DFT results

r2SCAN gives Hg3SSe2 in P3m1 a unit-cell volume of 341.8 Å³ and a number of formula units Z of 2.

r2SCAN predicts that GaZnNi2 in P4/mmm has a unit-cell volume of 46.96 Å³ and a number of formula units Z of 1.

EAM (force field) predicts that Mg in Fm-3m has a unit-cell volume of 92.54 Å³, a number of atoms in the cell of 4 and a volume per atom of 23.14 Å³.

PBE+U predicts that Mn2KRbF10 in Pmc21 has a unit-cell volume of 448.3 Å³ and a number of formula units Z of 2.